[r2SCAN meta-GGA] NiWLi6As4 (space group I222, #23): electronic contribution to the dielectric constant from r2SCAN = 11.52